Formula; Symmetry; System; Functional; Remark; Surface electron affinity [eV]
La2Ti2O7; C2/m, No. 12; (110) face, 11.6 Å film; r²SCAN+rVV10; -; 1.88
YWN3; Ama2; (100) surface, ending in YWN3 over YWN3, from the bulk band edges; HSE06 hybrid DFT; -; 2.73
RbCuO2; Cmcm; (100) surface, 12.1 Å film; HSE06 hybrid DFT; -; 2.31
Ti2Pd2InBi; I-42d; (211) surface, ending in half a plane of TiIn over Pd, TiBi and Pd, from the bulk band edges; r2SCAN meta-GGA; -; 3.83
La(H2PO2)3·H2O; P-1; (01-1) surface, ending in H over H, 2 H, P and O, from the bulk band edges; r²SCAN+rVV10; -; 0.80
SnSb2Te4; R-3m, No. 166; (10-110) face, Te termination above Sb, from the bulk band edges; r²SCAN+rVV10; -; 4.07
Cu2ZnSiTe2Se2; Fmm2; (111) surface, ending in half a plane of Zn over Se, from the bulk band edges; HSE06 hybrid DFT; -; 4.56
alpha-TeO2; -; (100) face, Te termination above O, from the bulk band edges; HSE06 hybrid DFT; -; 2.31
C24H22Na2O12P4; P-1; (010) surface, ending in O (out of CO) over H, from the bulk band edges; r²SCAN+rVV10; -; 3.70
Zn2SnSiP4; I-4, No. 82; (001) face, half a plane of ZnSn termination above 2 P, from the bulk band edges; r2SCAN meta-GGA; -; 3.31
AgCu2PSe4; I-42m; (101) surface, ending in half a plane of Ag over Se, from the bulk band edges; HSE06 hybrid DFT; -; 3.95
In4GaN5; Imm2, No. 44; (100) face, 3.4 Å film; SOGGA; -; 4.01
HgCdSeS; R3m, No. 160; (01-18) face, CdS (out of HgCdSeS) termination above HgCdSeS, from the bulk band edges; r²SCAN+rVV10; -; 5.62
ilmenite-type MnSnO3; -; (10-14) face, O termination above 2 O, from the bulk band edges; HSE06 hybrid DFT; -; 4.44
perovskite SmTiO3; -; (010) face, half a plane of SmO termination above O, from the bulk band edges; HSE06 hybrid DFT; 4f levels left out; 0.91
mullite-type Al5O6(BO3); -; (110) face, O (out of AlO2) termination above AlO (out of AlO2) and Al, from the bulk band edges; r2SCAN meta-GGA; -; 2.74